Compound, Symmetry, Method, Result
HgCdSnS4, I-4, r2SCAN+rVV10, unit-cell volume (Z = 2) 350.1 Å³
trigonal ordered CuCl₀.₅Br₀.₅, "P3m1, No. 156", GFN1-xTB (tight binding), unit-cell volume 271.4 Å³; number of atoms in the cell 12; volume per atom 22.62 Å³
orthorhombic MoIn₂O₅, "Cmcm, No. 63", r2SCAN+U, unit-cell volume 445.8 Å³; number of atoms in the cell 32
tetragonal TiHf₂C₃, "I4/mmm, No. 139", DFT-PBEsol, unit-cell volume 138.3 Å³; number of formula units Z 2